[r²SCAN] Ti4AuGaC2 (space group P-6m2): heat of formation = -0.8 eV atom⁻¹
[r²SCAN] Mg₀.₇₅₄Ca₀.₂₄₆O (space group Fm3̄m), randomly substituted solid solution: heat of formation = -2.9 eV atom⁻¹
[r²SCAN] RhPt₃ (space group Pmmn) (remark: doubtful): heat of formation = 0.0 eV atom⁻¹
[optB86b-vdW] tungsten diboride (WB₂) (space group R3̄m): heat of formation = -0.4 eV atom⁻¹
[r²SCAN] Sr₈AgN₄ (space group R3̄m): heat of formation = -0.6 eV atom⁻¹
[r²SCAN] Pm6CrSi2S14 (space group P1): heat of formation = -1.9 eV atom⁻¹
[BLYP] rutile CrO2 (space group P42/mnm): heat of formation = -2.0 eV atom⁻¹; vs observed: formation enthalpy -582 kJ/mol (298 K)
[r²SCAN] Zr₆Cu₅Zn (space group Immm): heat of formation = -0.1 eV atom⁻¹